Simulation summary

Crystal; Symmetry; Theory; Result
Mg4B6O12S; I-43m, No. 217; r2SCAN; "cell volume V 453.1 Å³; number of atoms in the cell 46; volume per atom 9.850 Å³"
MnFeCo; P3m1, No. 156; MEAM (force field); cell volume V (Z = 1) 35.02 Å³
MgMoN2; P6_3/mmc, No. 194; PBEsol; "cell volume V 76.44 Å³; number of atoms in the cell 8"
BaCaTi2O6; P4/mmm, No. 123; PBEsol; "cell volume V 120.1 Å³; number of formula units Z 1"
Ba2Bi2O2Te3; C2/m, No. 12; r2SCANh; cell volume V (Z = 2) 552.4 Å³
Zn2MoO4(TeO3); P2_1, No. 4; rev-vdW-DF2; "cell volume V 315.0 Å³; number of formula units Z 2"
Ta2Nb2MoC5; Imm2; PBE; "cell volume V 221.7 Å³; number of formula units Z 2; volume per atom 11.08 Å³"
Na2Zn2GeSn; P-6m2, No. 187; SCAN+rVV10; "cell volume V 121.3 Å³; number of formula units Z 1"
CuSnSeF; P4/nmm; r2SCAN; "cell volume V 141.5 Å³; number of formula units Z 2; volume per atom 17.69 Å³"
ZrSnS4; P2/m, No. 10; PBE+D3(BJ); "cell volume V (6 atoms) 133.1 Å³; volume per atom 22.18 Å³"
zincochromite (ZnCr2O4); -; RPBE; cell volume V (56 atoms) 607.0 Å³
ferroelectric LiNbO3; -; r2SCAN; "cell volume V (hexagonal axes, 30 atoms) 317.4 Å³; volume per atom 10.58 Å³"
PbCdSe2; P3m1, No. 156; rev-vdW-DF2; cell volume V (8 atoms) 227.9 Å³
Zr2PTe2; R-3m, No. 166; vdW-DF3-opt2; "cell volume V (hexagonal axes) 367.3 Å³; number of formula units Z 3"
KSc(CO3)2; R-3, No. 148; r2SCAN; "cell volume V (hexagonal axes) 383.7 Å³; number of atoms in the cell 30; volume per atom 12.79 Å³"
TiVPd2Si2; Pmn2_1, No. 31; r2SCAN; cell volume V (Z = 2) 173.0 Å³
HfRhZn; Cmcm, No. 63; r2SCAN; "cell volume V (12 atoms) 197.5 Å³; volume per atom 16.46 Å³"
CaMgTe2; P4/mmm; PET-OMAD-S (machine-learned potential); cell volume V (Z = 1) 114.3 Å³
MoGe2; Pnma, No. 62; PBEsol; "cell volume V 185.6 Å³; number of formula units Z 4"
Ge2SnSi3C6; P1; r2SCAN; cell volume V (Z = 1) 146.0 Å³
GaCrSe3; Pnma; PBE; "cell volume V 494.2 Å³; number of formula units Z 4"
ordered Ge0.25Sn0.75O2; R3m, No. 160; rigid-ion Morse (force field); cell volume V (hexagonal axes, 36 atoms) 962.2 Å³
Sr3P3N7; P2/c, No. 13; r2SCAN; "cell volume V 351.5 Å³; number of atoms in the cell 26"
PbReO4F; P-1, No. 2; r2SCAN+rVV10; cell volume V (Z = 4) 446.0 Å³
CaCoBO4; Ccc2, No. 37; PBE+U; cell volume V (Z = 8) 771.7 Å³
AgAuAl; Fmm2; PET-OMat-S (machine-learned potential); "cell volume V 202.0 Å³; number of atoms in the cell 12; volume per atom 16.84 Å³"
RuRh4Al5; P4/mmm, No. 123; optB88-vdW; cell volume V (10 atoms) 135.7 Å³
TiS3; P2_1/m, No. 11; LDA; "cell volume V 137.5 Å³; number of atoms in the cell 8"
Au2PbP2; Cmcm, No. 63; r2SCAN; cell volume V (20 atoms) 423.0 Å³
TiVIn2; P4/mmm; r2SCAN; "cell volume V 75.28 Å³; number of atoms in the cell 4"
TiAuCu2; Fm-3m, No. 225; PBEsol; cell volume V (Z = 4) 218.8 Å³
Hf2AuC; R3m, No. 160; HSE12s; "cell volume V (hexagonal axes, Z = 3) 197.9 Å³; volume per atom 16.49 Å³"